r²SCAN shifted to the HSE06 gap gives Cs₂RbScF₆ (I4/m, no. 87) a refractive index at long wavelengths of 1.49, an electronic permittivity of 2.22, a refractive index at 589 nm of 1.50, a birefringence at long wavelengths of 0.001, a birefringence at 589 nm of 0.001 and a Abbe number of 83.
r²SCAN+U shifted to the HSE06 gap predicts that Ce₃O₄Br (Cmcm, no. 63) has a refractive index at long wavelengths of 1.92, an electronic permittivity of 3.70, a refractive index at 589 nm of 1.96, a birefringence at long wavelengths of 0.007, a birefringence at 589 nm of 0.011 and a Abbe number of 29.